Simulation summary

* SrAl2O4 (P21): a search for surface states (r2SCAN) (remark: may differ on a face or cut of like energy) calculated extension of empty surface states into the gap from the conduction band edge 0.10 eV, calculated intrusion of filled surface bands into the bulk gap 1.06 eV, calculated portion of the bandgap spanned by surface states 1.17 eV
* tetragonal Ta$_{3}$PdAu (I4mm): r2SCAN maximum ρλ over the transport axes 34.9 ×10⁻¹⁶ Ω m²
* Sc3InY2N6 (P3m1): r2SCAN calculated E$_{gap}$ 0.8 eV
* PdSi (011)/Ti$_{2}$O (01-11) interface: r2SCAN+rVV10 separation work 3.02 J/m², smallest cross-interface atomic separation 2.45 angstrom, interfacial contact potential 1.25 eV
* rhombohedral ordered Sr$_{0.5}$Ca$_{0.5}$Br (R-3m): LDA (VWN) average DOS within approximately ±0.2 eV of the Fermi level 0.618 states/eV per atom, Fermi-surface average of v$_{F}$ 3.465 10⁵ m/s
* tetragonal Nb$_{2}$MnPd (P4/mmm): r2SCAN mean Mn spin moment together with the spin it induces in its surroundings 3.23 μ_B
* trigonal Pt$_{3}$S$_{2}$Se$_{4}$ (P-3m1): optB88-vdW average volume per atom 21 A^3/atom
* orthorhombic Ga$_{2}$Si (Pmma): r2SCAN heat of formation 0.1 eV/atom
* orthorhombic SrLa$_{5}$Ag$_{6}$ (Cmmm): r2SCAN ħω_p (intraband, unscreened) 3.87 eV, minimum unscreened ħω_p over polarizations 3.41 eV, lowest bulk plasmon energy 10.65 eV, plasmonic FOM (−Re ε/Im ε) at 633 nm 0.15, solar absorptance α$_{s}$ (opaque) 41 %, luminous transmittance of a 10 nm thick film 38 %
* Ag2SO4 (I-42m): r2SCAN (remark: signs depend on the cell's orientation) piezoelectric stress coefficient e$_{14}$ 0.13 C/m², piezoelectric stress coefficient e$_{36}$ -0.12 C/m²
* trigonal SrFeRuO$_{6}$ (P312): r2SCAN+U effective mass of electrons 7.00 mₑ
* rhombohedral Bi$_{2}$MgTe$_{4}$ (R-3m), mobile electrons: HSE06 + SOC maximum power factor per unit relaxation time (PF/τ) at room temperature 3.4 ×10¹⁰ W/(m K² s), maximum power factor per unit relaxation time (PF/τ) at 600 K 9.8 ×10¹⁰ W/(m K² s), maximum power factor per unit relaxation time (PF/τ) at 900 K 17 ×10¹⁰ W/(m K² s)